Computed values

We ran HSE06 with r2SCAN's spin-orbit shift on monolayer HfSe3 stacked on monolayer MoSi2N4 and found that its calculated lower sheet's gap is 2.40 eV and its calculated upper sheet's gap is 1.05 eV.